Simulation summary

Within r2SCAN+rVV10, PBr2Cl (space group P-1) is found to have a volume of 30 A^3/atom.

Ni3PdIn2 (space group P-6m2) was studied in GGA-PBEsol, where its volume equals 16 A^3/atom.

Li2CdS2 (space group P-3m1) was studied in r2SCAN+rVV10, where its volume equals 17 A^3/atom.

LiCu3Se3 (space group C2/m) was studied in r2SCAN+rVV10, where its volume equals 18 A^3/atom.

ordered K0.5Na0.5PdS2 (space group C2/m) was studied in r2SCAN+rVV10, where its volume equals 21 A^3/atom.

RhSiS (space group P21/c) was studied in r²SCAN, where its volume equals 16 A^3/atom.

RuIn2 (space group Fm-3m) was studied in GGA-PBE, where its volume equals 22 A^3/atom.

CdInGaTe4 (space group I-4) was studied in PET-OMAD-S (machine-learned potential), where its volume equals 33 A^3/atom.